Simulation summary

When a N_O center (next to 1 Cd, 1 Mg and 2 Zn) in MgCdZnO3 in No. 36 (with 8.33% nitrogen) is calculated with PBE, the total magnetic moment per cell is 0.999 μB. We ran PBE on a neutral Ta vacancy in wolframite InTaO4 in P2/c (24-atom cell) and found that its total magnetic moment per cell is 5 μB. When a Ga_Si center in alpha-quartz SiO2 in No. 154 (with 11.1% gallium) is calculated with PBEsol, the total magnetic moment per cell is 1 μB and the maximum atom-resolved spin moment is 0.144 μB. We ran vdW-DF-C09 on an Al_C center in C in No. 206 (1 out of 32) and found that its total magnetic moment per cell is 0.963 μB and its maximum atom-resolved spin moment is 0.390 μB. When a neutral Fe-on-Bi antisite (site 1 of 2) in LaBi2FeO6 in R3 (30-atom cell) is calculated with PBEsol, the total magnetic moment per cell is 20 μB and the maximum atom-resolved spin moment is 3.942 μB. When Br substituting for Se (site 3 of 4) in W2SSe2Te in P3m1 (25% Br) is calculated with LDA (remark: doubtful), the total magnetic moment per cell is 0.001 μB and the maximum atom-resolved spin moment is 0.000 μB. We ran PBE on a Cl_S center (site 2 of 4) in HfSnS4 in No. 156 (1 out of 16) (remark: doubtful) and found that its total magnetic moment per cell is 0.000 μB and its maximum atom-resolved spin moment is 0.000 μB. We ran r2SCAN+rVV10 on a V_P^0 center (next to 3 Al and 1 In) in InAl2P3 in No. 44 (cell size N_atoms = 30) and found that its total magnetic moment per cell is 1 μB and its maximum atom-resolved spin moment is 0.064 μB.